Calculated properties

Q: What does G0W0@r2SCAN, with the vacuum from r2SCAN give for Sr<sub>3</sub>GaN<sub>3</sub> (0001) (space group P6<sub>3</sub>/m)?
A: The G0W0 electron affinity of the most stable surface is 2.89 eV and the G0W0 ionization potential of the most stable surface is 4.33 eV.